Simulation summary

With r2SCAN, we obtain for the (001) face of monoclinic Br1 Re3 S4 in P21/c, #14 (terminated by S over ReS2) a perpendicular relaxation of the outermost sulfur atoms away from the slab's central plane of 0.01 Å.
With r2SCAN, we obtain for orthorhombic Al1 Sc1 Y2 in Imm2, #44 a 4d orbital population per Y atom (occupied states) of 2.1, an Y 4d-band center vs. E_F (occupied states) of -1.20 eV, a 3d orbital population per Sc atom (occupied states) of 1.7, a Sc 3d-band center vs. E_F (occupied states) of -0.94 eV, a 3p orbital population per Al atom (occupied states) of 2.5 and an Al 3p-band center vs. E_F (occupied states) of -1.84 eV.
With PBEsol, we obtain for Mn2Ni10Al3Ga in Amm2 a density of 7.789 g/cm^3, a mean nearest-neighbour distance of 2.455 Å, a lattice constant a of 5.279 Å, a b-axis lattice constant of 5.280 Å, a unit-cell parameter c of 12.97 Å and a mean Ga–neighbor distance (12 nearest neighbors) of 2.519 Å.
Calculations on tetragonal Ga2 S4 Sr1 in I422, #97 (evaluated at temperature T = 300 K) with r2SCAN yield a median speed of heat-carrying phonons along the highest-κ direction of 3.2 km s⁻¹ and a median lifetime of phonons carrying heat along the best-conducting direction of 7.0 ps.
Calculations on monoclinic Ag3 F1 in P21/m, #11 with r2SCAN yield a total solar absorptance of an opaque surface of 41 %, a visible light transmission (VLT) through a 10 nm film of 58 %, a width of the hyperbolic frequency range of 0.00 eV and an average interband ε₂ between 800 and 2500 nm of 13.
With r2SCAN+U, we obtain for cubic Ac2 Co1 Mg1 O6 in Fm-3m, #225 a splitting between the top valence band and the next same-spin band of 0.00 eV.
Calculations on tetragonal Cu1 Hf1 Si1 in P4/nmm, #129 with r2SCAN yield a density of states at the Fermi energy of 0.31 per eV per atom.
Calculations on the (100) face of tetragonal F13 K1 Sb4 in I-4, #82 (terminated by F over F, Sb and F, from the bulk band edges) with HSE06 yield a surface ionisation energy of 8.70 eV.